monoclinic Li2 O3 Pt1 (C2/m), +2.25% uniaxial deformation along [100], cell otherwise fixed by PBEsol => strain energy 3.085 meV/atom, axial stress under uniaxial loading (tensile positive) 4.688 GPa
tetragonal Fe1 Ni1 Pt2 (P4/mmm), +6.75% shear deformation between [110] and [001] by MACE-MPA-0 (machine-learned potential) => strain energy 22.44 meV/atom, tangential stress 7.753 GPa